Calculated properties

Q: What does RPBE give for GeNbSb(001) (space group P4/nmm, no. 129)?
A: The H adsorption energy (RPBE) is 0.31 eV, the CH₃ adsorption energy (RPBE) is 0.82 eV and the ΔE(*H) − ΔE(*CH₃) (GGA-RPBE) is -0.50 eV.

Task: estimate the RPBE result for PaPtSn(100) (space group F4̄3m, no. 216) (slab: large).
Answer: H adsorption energy (RPBE) -0.19 eV, CO adsorption energy (RPBE) -1.53 eV and ΔE(*H) − ΔE(*CO) (GGA-RPBE) 1.34 eV

Task: estimate the RPBE result for the (010) surface of Bi4TeS5 (space group Cm).
Answer: H adsorption energy (RPBE) 0.36 eV

Task: estimate the RPBE result for the (010) surface of Ca2Pd2Ge (space group Cmce) (slab: large).
Answer: H adsorption energy (RPBE) -0.52 eV, CO adsorption energy (RPBE) -0.75 eV and ΔE(*H) − ΔE(*CO) (GGA-RPBE) 0.23 eV